First-principles data

Task: estimate the r2SCAN with the coupling to phonons result for D022 TiAl3 in I4/mmm.
Answer: linear specific heat coefficient γel (r2SCAN, incl. any SOC correction) 4.34 mJ/(mol K²)